First-principles data

brannerite-type MgV2O6 (C2/m), N on O's site, site 4i at 0.31 0 0.44
functional: r²SCAN with HSE06 band edges
0–0 transition energy for electron capture starting from charge state 0: 2.24 eV
dFC (electron capture, initial charge state 0): 0.80 eV
avg. phonon energy (e⁻ capture at q = 0): 71 meV
lower bound on the Huang–Rhys factor S for electron capture in charge state 0: 11.3
configuration-coordinate crossing-point barrier for electron capture by the 0 charge state: 0.65 eV
PL peak position for radiative electron capture by the 0 charge state: 1.44 eV